Crystal; Symmetry; System; Method; Remark; Surface energy γ [J m⁻²]
HfMnSb2; P-3m1; (01-11) surface, ending in half a plane of Mn over Sb; DFT-r2SCAN; -; 0.85
(001)-oriented AgCuCdSiTe4 surface; I-4, #82; -; r2SCAN+rVV10; may be polar; 0.57
(001)-oriented Y2Pt2In3 surface; C2/m, #12; film thickness 13.6 Å; r2SCAN+SOC; -; 1.07
(11-20)-oriented V4C2PS surface; P-6m2, #187; film thickness 7.6 Å; DFT (LDA); doubtful: it includes the strain energy of another functional's geometry; 2.74
(021)-oriented LiBa3Ru2O9 surface; Cmcm, #63; -; DFT-r2SCAN; -; 0.77
Sr5YSe6; C2/m; (131) surface, ending in Se over Sr5YSe4; r2SCAN+rVV10; -; 0.56
(10-12)-oriented Ni2SbTe surface; P-6m2, #187; spin-restricted; DFT-r2SCAN; -; 0.69
(11-20)-oriented SrGeF6 surface; R-3m, #166; film thickness 7.1 Å; DFT-PBEsol; -; 0.15
(001)-oriented MnPdPt surface; I4/mmm, #139; -; DFT-r2SCAN; -; 1.68
(20-3)-oriented NiCu4Ge surface; P21/m, #11; spin-restricted; DFT-r2SCAN; -; 1.41
Ti2Ir2PtZn; C2/m; (11-2) surface; DFT-PBEsol; -; 2.05
(001)-oriented KNa2VO4 surface; I-42m, #121; -; DFT-r2SCAN; -; 0.67